DFT results

crystal & space group & theory & result & experiment \\
\hline
Ti$_2$TaNb$_8$ & C2/m & DFT-r2SCAN & shear modulus 23.1 GPa; Young's modulus 66.0 GPa; Poisson ratio 0.43; density 8.63 g/cm³; hydrostatic bulk modulus 161 GPa; universal anisotropy index 4.6 & - \\
Mg$_3$BiSb & P2$_1$/m & r2SCAN+rVV10 & shear modulus 18.8 GPa; Young's modulus 46.2 GPa; Poisson ratio 0.23; density 4.53 g/cm³; hydrostatic bulk modulus 25.8 GPa; universal anisotropy index 0.49 & - \\
TiCu$_4$Zn$_5$ & P4/mmm & DFT-r2SCAN & shear modulus 52.0 GPa; Young's modulus 138 GPa; Poisson ratio 0.32; density 8.02 g/cm³; hydrostatic bulk modulus 130 GPa; universal anisotropy index 3.9 & - \\
ZrNb3Mn4Si4 & Pm & DFT-r2SCAN & shear modulus 109 GPa; Young's modulus 265 GPa & - \\
MgMnFe & Amm2 & DFT-r2SCAN & shear modulus 52 GPa; Young's modulus 124 GPa & - \\
MgNi6Al5 & Immm & DFT-r2SCAN & shear modulus 75.5 GPa; Young's modulus 196 GPa; Poisson ratio 0.30; density 5.89 g/cm³; hydrostatic bulk modulus 160 GPa; universal anisotropy index 2.0 & - \\
θ-dinickel silicide & P6$_3$/mmc & DFT-r2SCAN & shear modulus 68 GPa; Young's modulus 186 GPa & Ni2Si (Pnma): Young's modulus = 160.88 GPa \\
Ni$_3$InSn$_2$ & P6/mmm & DFT-r2SCAN & shear modulus 59 GPa; Young's modulus 153 GPa & - \\
Sr2RhIrO6 & C2/m & DFT-r2SCAN & shear modulus 85.3 GPa; Young's modulus 219 GPa; Poisson ratio 0.28; density 7.70 g/cm³; hydrostatic bulk modulus 164 GPa; universal anisotropy index 0.52 & - \\
Cu2ZnO4 & Fd-3m & DFT-r2SCAN & shear modulus 69.8 GPa; Young's modulus 186 GPa; Poisson ratio 0.33; density 6.03 g/cm³; hydrostatic bulk modulus 185 GPa; universal anisotropy index 0.40 & - \\
Ti$_2$RuIr & P4/mmm & DFT-r2SCAN & shear modulus 95.9 GPa; Young's modulus 254 GPa; Poisson ratio 0.32; density 11 g/cm³; hydrostatic bulk modulus 236 GPa; universal anisotropy index 0.21 & - \\
V$_{23}$C$_6$ & Fm$\bar{3}$m & DFT-r2SCAN & shear modulus 112 GPa; Young's modulus 291 GPa; Poisson ratio 0.30; density 6.28 g/cm³; hydrostatic bulk modulus 238 GPa; universal anisotropy index 0.06 & - \\
Sr6Cu3N5 & P42mc & DFT-r2SCAN & shear modulus 30.2 GPa; Young's modulus 78.7 GPa; Poisson ratio 0.30; density 4.79 g/cm³; hydrostatic bulk modulus 66.8 GPa; universal anisotropy index 0.34 & - \\
Ca$_2$PdSi & P2$_1$/m & DFT-r2SCAN & shear modulus 19.8 GPa; Young's modulus 52.5 GPa; Poisson ratio 0.32; density 3.61 g/cm³; hydrostatic bulk modulus 48.1 GPa; universal anisotropy index 0.76 & - \\
CaPdGaGe$_2$ & I4mm & DFT-r2SCAN & shear modulus 24.5 GPa; Young's modulus 66.9 GPa; Poisson ratio 0.36; density 6.08 g/cm³; hydrostatic bulk modulus 80.6 GPa; universal anisotropy index 0.15 & - \\
Sc$_3$Mg & P4/mmm & DFT-r2SCAN & shear modulus 28.6 GPa; Young's modulus 72.7 GPa; Poisson ratio 0.27; density 2.70 g/cm³; hydrostatic bulk modulus 52.2 GPa; universal anisotropy index 4.6 & - \\
Ca$_3$Pt$_3$Ge & C2/m & DFT-r2SCAN & shear modulus 25.7 GPa; Young's modulus 69.1 GPa; Poisson ratio 0.34; density 8.38 g/cm³; hydrostatic bulk modulus 73.2 GPa; universal anisotropy index 0.45 & - \\
SrCuF$_4$ & Cmc2$_1$ & DFT-r2SCAN & shear modulus 26.1 GPa; Young's modulus 70.0 GPa; Poisson ratio 0.34; density 4.61 g/cm³; hydrostatic bulk modulus 69.5 GPa; universal anisotropy index 0.51 & - \\
NpGa4 & Imma & DFT-r2SCAN & shear modulus 50 GPa; Young's modulus 123 GPa & - \\
Cd2Zn2Te3Se & C2 & r2SCAN+rVV10 & shear modulus 19 GPa; Young's modulus 51 GPa & - \\
Ca$_2$ZrTaN$_4$ & P2/m & DFT-r2SCAN & shear modulus 147 GPa; Young's modulus 352 GPa; Poisson ratio 0.20; density 6.73 g/cm³; hydrostatic bulk modulus 194 GPa; universal anisotropy index 0.06 & - \\
Pd$_6$GeSb & P4/mmm & DFT-r2SCAN & shear modulus 50.4 GPa; Young's modulus 137 GPa; Poisson ratio 0.36; density 11.1 g/cm³; hydrostatic bulk modulus 167 GPa; universal anisotropy index 0.18 & - \\
Mg$_4$Pd$_5$Sb$_4$ & R3m & DFT-r2SCAN & shear modulus 34.0 GPa; Young's modulus 91.2 GPa; Poisson ratio 0.34; density 7.25 g/cm³; hydrostatic bulk modulus 95.8 GPa; universal anisotropy index 0.64 & - \\
Y$_2$FeNiC & P4/mmm & DFT-r2SCAN & shear modulus 58.4 GPa; Young's modulus 147 GPa; Poisson ratio 0.26; density 5.73 g/cm³; hydrostatic bulk modulus 103 GPa; universal anisotropy index 1.4 & - \\
Pt$_9$Al$_2$Sn & P4/mmm & DFT-r2SCAN & shear modulus 88.1 GPa; Young's modulus 235 GPa; Poisson ratio 0.33; density 17.5 g/cm³; hydrostatic bulk modulus 237 GPa; universal anisotropy index 0.08 & - \\
α-uranium metal & - & DFT-r2SCAN & shear modulus 122 GPa; Young's modulus 292 GPa; Poisson ratio 0.20; density 20.2 g/cm³; hydrostatic bulk modulus 157 GPa; universal anisotropy index 0.75 & shear modulus = 83 GPa (298 K), Young's modulus = 200 GPa, Poisson's ratio = 0.21 (isotropic), density = 18.95 g/cm³ (uranium-238), bulk modulus = 111 GPa (298 K) \\
rock-salt lithium iodide & - & r2SCAN+rVV10 & shear modulus 15.2 GPa; Young's modulus 37.3 GPa; Poisson ratio 0.23; density 4.19 g/cm³; hydrostatic bulk modulus 22.7 GPa; universal anisotropy index 0.03 & shear modulus = 10.89 GPa (NaCl structure, polycrystal, 298 K, Voigt-Reuss-Hill average of single-crystal constants, from single-crystal elastic constants), Young's modulus = 27.45 GPa (NaCl structure, polycrystal, 298 K, Voigt-Reuss-Hill average of single-crystal constants, from single-crystal elastic constants), Poisson's ratio = 0.262 (NaCl structure, polycrystal, 298 K, Voigt-Reuss-Hill average of single-crystal constants, from single-crystal elastic constants), density = 4.061 g/cm³ (single crystal, 298 K), bulk modulus = 18.8 GPa (NaCl type) \\
LaGeS$_3$ & P2$_1$/c & r2SCAN+rVV10 & shear modulus 24 GPa; Young's modulus 63 GPa & - \\
Sn$_4$SbTeSe$_2$ & P2/m & r2SCAN+rVV10 & shear modulus 24.0 GPa; Young's modulus 62.7 GPa; Poisson ratio 0.31; density 6.51 g/cm³; hydrostatic bulk modulus 54.3 GPa; universal anisotropy index 1.7 & - \\
Ba$_5$(AsO$_4$)$_2$(SO$_4$)S & Pm & DFT-r2SCAN & shear modulus 28.3 GPa; Young's modulus 72.8 GPa; Poisson ratio 0.29; density 4.85 g/cm³; hydrostatic bulk modulus 56.8 GPa; universal anisotropy index 0.04 & - \\
Ni$_4$Zn$_3$Al & P4/mmm & DFT-r2SCAN & shear modulus 63.7 GPa; Young's modulus 170 GPa; Poisson ratio 0.33; density 8.18 g/cm³; hydrostatic bulk modulus 171 GPa; universal anisotropy index 4.7 & - \\
Na$_4$CoO$_3$ & Cc & r2SCAN+U & shear modulus 22.0 GPa; Young's modulus 57.9 GPa; Poisson ratio 0.31; density 2.85 g/cm³; hydrostatic bulk modulus 51.0 GPa; universal anisotropy index 0.42 & - \\